* CsCdSb in P6₃/mmc, no. 194, element: Cs: PBEsol, harmonic ratio of the lowest phonon gap's upper edge to its lower (1 if there is no gap) by PBEsol 1.1, zero-point energy by PBEsol 14.4 meV per atom, vibrational entropy at 298 K by PBEsol 161.7 J/(mol K), mean frequency of Cs's vibrations by PBEsol 49 cm⁻¹, mean force constant of Cs by PBEsol 20 N/m, root-mean-square displacement of Cs along one axis at 0 K by PBEsol 0.0531 Å
* K₂Cd₃Te₄ in P4₂/mcm, no. 132, element: K: PBEsol, harmonic ratio of the lowest phonon gap's upper edge to its lower (1 if there is no gap) by PBEsol 1, zero-point energy by PBEsol 15.4 meV per atom, vibrational entropy at 298 K by PBEsol 465.3 J/(mol K), harmonic heat capacity at 298 K by PBEsol 220.5 J/(mol K), mean frequency of K's vibrations by PBEsol 69 cm⁻¹
* Sc₂AuSi₂ in I4/mmm, no. 139, element: Au: PBEsol, harmonic ratio of the lowest phonon gap's upper edge to its lower (1 if there is no gap) by PBEsol 1, zero-point energy by PBEsol 35.3 meV per atom, vibrational entropy at 298 K by PBEsol 164.0 J/(mol K), mean frequency of Au's vibrations by PBEsol 58 cm⁻¹, mean force constant of Au by PBEsol 43 N/m, root-mean-square displacement of Au along one axis at 0 K by PBEsol 0.0398 Å
* SmCuO₃ in R-3c, no. 167: PBEsol, harmonic ratio of the lowest phonon gap's upper edge to its lower (1 if there is no gap) by PBEsol 1.02, zero-point energy by PBEsol 56.0 meV per atom, vibrational entropy at 298 K by PBEsol 114.5 J/(mol K)
* NdZrAs in P4/nmm, no. 129: PBEsol, harmonic ratio of the lowest phonon gap's upper edge to its lower (1 if there is no gap) by PBEsol 1, zero-point energy by PBEsol 26.4 meV per atom, vibrational entropy at 298 K by PBEsol 109.8 J/(mol K), harmonic heat capacity at 298 K by PBEsol 71.7 J/(mol K)
* NiTeSe in C2/m, no. 12: PBEsol, harmonic ratio of the lowest phonon gap's upper edge to its lower (1 if there is no gap) by PBEsol 1.29, zero-point energy by PBEsol 28.0 meV per atom, vibrational entropy at 298 K by PBEsol 109.2 J/(mol K), harmonic heat capacity at 298 K by PBEsol 71.1 J/(mol K)
* NaInS2 in I-42d: PBEsol, harmonic ratio of the lowest phonon gap's upper edge to its lower (1 if there is no gap) by PBEsol 1.23, zero-point energy by PBEsol 33.1 meV per atom, vibrational entropy at 298 K by PBEsol 141.2 J/(mol K), harmonic heat capacity at 298 K by PBEsol 92.4 J/(mol K)
* Be₂PdS₃ in P-4m2, no. 115: PBEsol, harmonic ratio of the lowest phonon gap's upper edge to its lower (1 if there is no gap) by PBEsol 1.21, zero-point energy by PBEsol 65.1 meV per atom, vibrational entropy at 298 K by PBEsol 115.2 J/(mol K)
* MgRhGe in P4/nmm, no. 129: PBEsol, harmonic ratio of the lowest phonon gap's upper edge to its lower (1 if there is no gap) by PBEsol 1, zero-point energy by PBEsol 33.8 meV per atom, vibrational entropy at 298 K by PBEsol 92.7 J/(mol K), harmonic heat capacity at 298 K by PBEsol 69.9 J/(mol K)
* LaSi in Cmcm, no. 63: PBEsol, harmonic ratio of the lowest phonon gap's upper edge to its lower (1 if there is no gap) by PBEsol 1.43, zero-point energy by PBEsol 32.2 meV per atom, vibrational entropy at 298 K by PBEsol 67.0 J/(mol K), harmonic heat capacity at 298 K by PBEsol 46.6 J/(mol K)
* orthorhombic LaLuO₃: PBEsol, harmonic ratio of the lowest phonon gap's upper edge to its lower (1 if there is no gap) by PBEsol 1.09, zero-point energy by PBEsol 50.3 meV per atom, vibrational entropy at 298 K by PBEsol 129.0 J/(mol K)
* ScThS3 in Cmcm: PBEsol, harmonic ratio of the lowest phonon gap's upper edge to its lower (1 if there is no gap) by PBEsol 1.05, zero-point energy by PBEsol 38.0 meV per atom, vibrational entropy at 298 K by PBEsol 148.5 J/(mol K), harmonic heat capacity at 298 K by PBEsol 113.5 J/(mol K)
* ZrGe in Fm-3m, no. 225: PBEsol, harmonic ratio of the lowest phonon gap's upper edge to its lower (1 if there is no gap) by PBEsol 1, zero-point energy by PBEsol 33.7 meV per atom, vibrational entropy at 298 K by PBEsol 61.6 J/(mol K), harmonic heat capacity at 298 K by PBEsol 46.6 J/(mol K)
* Mg₂Si in Fm-3m, no. 225: PBEsol, harmonic ratio of the lowest phonon gap's upper edge to its lower (1 if there is no gap) by PBEsol 1, zero-point energy by PBEsol 41.7 meV per atom, vibrational entropy at 298 K by PBEsol 77.1 J/(mol K); vs expt.: standard entropy 82 J/(mol K) (cubic, 298 K)
* ReAlGe in I4mm, no. 107, element: Ge: PBEsol, harmonic ratio of the lowest phonon gap's upper edge to its lower (1 if there is no gap) by PBEsol 1.07, zero-point energy by PBEsol 41.8 meV per atom, vibrational entropy at 298 K by PBEsol 78.9 J/(mol K), mean frequency of Ge's vibrations by PBEsol 203 cm⁻¹, mean force constant of Ge by PBEsol 192 N/m, root-mean-square displacement of Ge along one axis at 0 K by PBEsol 0.0353 Å
* YCoAl₅ in P4/mmm, no. 123, element: Al: PBEsol, harmonic ratio of the lowest phonon gap's upper edge to its lower (1 if there is no gap) by PBEsol 1, zero-point energy by PBEsol 44.2 meV per atom, vibrational entropy at 298 K by PBEsol 172.9 J/(mol K), mean frequency of Al's vibrations by PBEsol 254 cm⁻¹, mean force constant of Al by PBEsol 113 N/m, root-mean-square displacement of Al along one axis at 0 K by PBEsol 0.0533 Å
* ordered Rb₀.₅K₀.₅Br in Fm-3m, no. 225: PBEsol, harmonic ratio of the lowest phonon gap's upper edge to its lower (1 if there is no gap) by PBEsol 1, zero-point energy by PBEsol 13.9 meV per atom, vibrational entropy at 298 K by PBEsol 103.8 J/(mol K)
* AlVO₄ in Cmcm, no. 63: PBEsol, harmonic ratio of the lowest phonon gap's upper edge to its lower (1 if there is no gap) by PBEsol 1.1, zero-point energy by PBEsol 83.5 meV per atom, vibrational entropy at 298 K by PBEsol 86.4 J/(mol K)
* RbLa₂CuTeSe₃ in Cmcm, no. 63, element: Rb: PBEsol, harmonic ratio of the lowest phonon gap's upper edge to its lower (1 if there is no gap) by PBEsol 1, zero-point energy by PBEsol 20.3 meV per atom, vibrational entropy at 298 K by PBEsol 352.0 J/(mol K), mean frequency of Rb's vibrations by PBEsol 64 cm⁻¹, mean force constant of Rb by PBEsol 22 N/m, root-mean-square displacement of Rb along one axis at 0 K by PBEsol 0.0568 Å
* LiRuGa₂ in Fm-3m, no. 225, element: Ru: PBEsol, harmonic ratio of the lowest phonon gap's upper edge to its lower (1 if there is no gap) by PBEsol 2.03, zero-point energy by PBEsol 38.3 meV per atom, vibrational entropy at 298 K by PBEsol 124.8 J/(mol K), mean frequency of Ru's vibrations by PBEsol 125 cm⁻¹, mean force constant of Ru by PBEsol 111 N/m, root-mean-square displacement of Ru along one axis at 0 K by PBEsol 0.0415 Å
* Tl₂AgCuS₂ in Pccm, no. 49, element: Cu: PBEsol, harmonic ratio of the lowest phonon gap's upper edge to its lower (1 if there is no gap) by PBEsol 1, zero-point energy by PBEsol 19.0 meV per atom, vibrational entropy at 298 K by PBEsol 300.0 J/(mol K), mean frequency of Cu's vibrations by PBEsol 80 cm⁻¹, mean force constant of Cu by PBEsol 32 N/m
* SrPt3P in P4mm: PBEsol, harmonic ratio of the lowest phonon gap's upper edge to its lower (1 if there is no gap) by PBEsol 1.58, zero-point energy by PBEsol 28.2 meV per atom, vibrational entropy at 298 K by PBEsol 190.0 J/(mol K)
* PaPd₂Ge₂ in I4/mmm, no. 139, element: Ge: PBEsol, harmonic ratio of the lowest phonon gap's upper edge to its lower (1 if there is no gap) by PBEsol 1.04, zero-point energy by PBEsol 25.9 meV per atom, vibrational entropy at 298 K by PBEsol 197.5 J/(mol K), mean frequency of Ge's vibrations by PBEsol 184 cm⁻¹, mean force constant of Ge by PBEsol 170 N/m, root-mean-square displacement of Ge along one axis at 0 K by PBEsol 0.0419 Å
* Cs₃Mg₂F₇ in I4/mmm, no. 139: PBEsol, harmonic ratio of the lowest phonon gap's upper edge to its lower (1 if there is no gap) by PBEsol 1.28, zero-point energy by PBEsol 38.6 meV per atom, vibrational entropy at 298 K by PBEsol 361 J/(mol K), harmonic heat capacity at 298 K by PBEsol 271 J/(mol K)